With DFT-HSE06, we obtain for Zr3Ti2VCu2 (No. 5) a net spin moment of 0.16 Bohr magnetons per atom. With PBEsol+U, we obtain for DyLi2Pb (No. 225) a net spin moment of 1.02 Bohr magnetons per atom. With DFT-PBEsol, we obtain for ZrMnZn3Hg (No. 160) a net spin moment of 0.20 Bohr magnetons per atom. Calculations on Ba4CaPa3O12 (Im-3m) with DFT-r2SCAN yield a net spin moment of 0.02 Bohr magnetons per atom. Calculations on MoMn2Ga (No. 123) with WC (remark: doubtful) yield a net spin moment of 0.96 Bohr magnetons per atom. With DFT-r2SCAN, we obtain for Sc2MnIr3 (No. 194) a net spin moment of 0.00 Bohr magnetons per atom. Calculations on MnFePtNi (No. 47) (biaxial ε∥ = +0.75%, (001) plane) with DFT-PBEsol yield a net spin moment of 0.00 Bohr magnetons per atom. Calculations on NaCu3S3 (No. 148) with DFT-r2SCAN yield a net spin moment of 0.00 Bohr magnetons per atom. Calculations on ilmenite-type ZnMnO3 with r2SCAN+rVV10 yield a net spin moment of 0.60 Bohr magnetons per atom. With DFT-r2SCAN, we obtain for LiCo5Al6 (Cmmm) a net spin moment of 0.06 Bohr magnetons per atom. Calculations on Ni2PtMn (P4/mmm) with DFT-PBEsol yield a net spin moment of 1.15 Bohr magnetons per atom. With r2SCAN+U, we obtain for double perovskite Ca2FeOsO6 (No. 14) a net spin moment of 0.20 Bohr magnetons per atom. Calculations on Ti6Zn4AlCd (No. 12) with DFT-r2SCAN (remark: doubtful) yield a net spin moment of 0.45 Bohr magnetons per atom. With r2SCAN+rVV10, we obtain for Bi3B4Br5 (No. 146) a net spin moment of 0.00 Bohr magnetons per atom. With r2SCAN+U, we obtain for SrNi(SeO4)2 (No. 148) a net spin moment of 0.17 Bohr magnetons per atom. Calculations on Ti2MnFe3 (No. 194) with DFT-r2SCAN yield a net spin moment of 1.16 Bohr magnetons per atom. With DFT-r2SCAN, we obtain for PdFe8 (No. 139) a net spin moment of 2.48 Bohr magnetons per atom. Calculations on BiZnCrO5 (No. 14) with r2SCAN+U yield a net spin moment of 0.12 Bohr magnetons per atom. Calculations on TbFe2B2 (No. 139) with HSE12 yield a net spin moment of 1.70 Bohr magnetons per atom. Calculations on Li4RuSbO6 (No. 5) with DFT-r2SCAN yield a net spin moment of 0.00 Bohr magnetons per atom. Calculations on Mn3Pd7 (I4/mmm) with DFT-r2SCAN (remark: the magnetic order is undecided) yield a net spin moment of 0.00 Bohr magnetons per atom. Calculations on Ti3Sn8 (Pmmm) with DFT-r2SCAN yield a net spin moment of 0.00 Bohr magnetons per atom. With DFT-HSE06, we obtain for Pb8Ti7WO24 (No. 221) a net spin moment of 0.04 Bohr magnetons per atom. Calculations on ReRhCoSi (No. 216) (lattice fixed to that of MnRhCoSi) with DFT-PBEsol yield a net spin moment of 0.29 Bohr magnetons per atom.